Computed values

Q: What does PBEsol+DMFT give for orthorhombic Pt3Pd [Cmmm, orthorhombic]?
A: The electronic heat capacity coefficient γ is 17.372 mJ/(mol K²).

Q: What does r2SCAN+rVV10 give for Rb3ScPa2Te6 [C2/m]?
A: The energy above hull is 26 meV/atom, the cohesive energy is 4.19 eV/atom, the states at Fermi level is 0.57 per eV per atom, the unenhanced Sommerfeld coefficient is 16.1 mJ/(mol K²), the density is 5.89 g/cm³ and the formation energy with spin-orbit coupling is -1.227 eV/atom.

Task: estimate the r2SCAN result for C36 NbZn2.
Answer: energy above hull 0.0 meV/atom, cohesive energy 3.36 eV/atom, states at Fermi level 0.28 per eV per atom, unenhanced Sommerfeld coefficient 1.98 mJ/(mol K²) and density 8.40 g/cm³

Q: What does r2SCAN give for CaPd2Ga2 [I4/mmm]?
A: The energy above hull is 19 meV/atom, the cohesive energy is 3.95 eV/atom, the states at Fermi level is 0.44 per eV per atom, the unenhanced Sommerfeld coefficient is 5.15 mJ/(mol K²) and the density is 6.98 g/cm³.